Calculated properties

rev-vdW-DF2 gives HfSTe (space group Pm) a cell volume of 318.1 Å³ and a number of atoms in the cell of 12.

DFT-r2SCAN gives RbKNaP (space group P6<sub>3</sub>mc, hexagonal) a unit cell volume (Z = 2) of 257.1 Å³.

r2SCAN+rVV10 predicts that SnPbTe<sub>2</sub> (space group P4/mmm, tetragonal) has a volume of the conventional unit cell (4 atoms) of 131.9 Å³.

r2SCAN+rVV10 predicts that Ag4WTe4 (space group P-43m) has a cell volume V of 259.7 Å³ and a number of atoms in the cell of 9.